According to PBEsol+SOC, Pt₉CoW₂ (space group P4/mmm) (remark: another spin order may be lower) has a total magnetic moment of 1.51 μB per formula unit.
At the DFT (r2SCAN) level, FeGeN₂ (space group P6₃/mmc) (remark: another spin order may be lower) shows a total magnetic moment of 2.03 μB per formula unit.
According to DFT (r2SCAN), MnCo3Zn (space group Cmcm) has a total magnetic moment of 8.04 μB per formula unit.
According to DFT-LDA, CuFe (space group P4/mmm) has a total magnetic moment of 2.34 μB per formula unit.
According to DFT (PBEsol), Cu₁₀Pt₂PdCo (space group Pm) (remark: another spin order may be lower) has a total magnetic moment of 1.65 μB per formula unit.
At the hybrid DFT (HSE06) level, CuSrO₂ (space group P4₂/mmc) shows a total magnetic moment of 0.00 μB per formula unit.
According to PBEsol+SOC, GdVO4 (space group I41/amd) (remark: other calculations of this phase find no net moment) has a total magnetic moment of 6.95 μB per formula unit.
According to DFT (r2SCAN), ScGdO₃ (space group Pnma) has a total magnetic moment of 0.00 μB per formula unit.
At the hybrid DFT (HSE06) level, Ir₇Cr (space group Fm3̄m) shows a total magnetic moment of 1.12 μB per formula unit.
At the r²SCAN+U level, hübnerite (WMnO₄) shows a total magnetic moment of 0.00 μB per formula unit.
According to DFT (r2SCAN), ZrLiP (space group Pnma) has a total magnetic moment of 0.00 μB per formula unit.
At the DFT (r2SCAN) level, WMoSi3 (space group P4/nmm) shows a total magnetic moment of 0.00 μB per formula unit.
At the PBE0 level, MgSi4(CN2)3N4 (space group P2) shows a total magnetic moment of 0.00 μB per formula unit.
According to DFT (r2SCAN), W₂Ta₂Cu₂O₁₁Te₂ (space group I4/mmm) has a total magnetic moment of 0.00 μB per formula unit.
At the DFT (r2SCAN) level, IrNi₂Co (space group Pmm2) shows a total magnetic moment of 4.3 μB per formula unit.
At the DFT (r2SCAN) level, ZnRu₂Ta (space group Fm3̄m) shows a total magnetic moment of 0.00 μB per formula unit.
According to vdW-DF-cx, Sn₂Mn (space group I4/mcm) has a total magnetic moment of 2.11 μB per formula unit.
At the DFT (r2SCAN) level, Pd₇MgAs₂ (space group I4/mmm) shows a total magnetic moment of 0.00 μB per formula unit.
According to DFT (r2SCAN), dolomite CaMgC₂O₆ has a total magnetic moment of 0.00 μB per formula unit.
At the DFT (PBE) level, IrTiP (space group F4̄3m) shows a total magnetic moment of 0.00 μB per formula unit.
At the LDA+U level, 2H-CoBaO₃ (space group P6₃/mmc) shows a total magnetic moment of 0.99 μB per formula unit.
According to DFT-LDA, Co₅Ir (space group C2/m) has a total magnetic moment of 6.99 μB per formula unit.
According to r²SCAN+rVV10, PrGaSb2 (space group C2221) (remark: 4f moments left out) has a total magnetic moment of 0.00 μB per formula unit.
According to DFT (r2SCAN), Sn₃NbTh₃Sb₂ (space group P6₃/mcm) has a total magnetic moment of 0.00 μB per formula unit.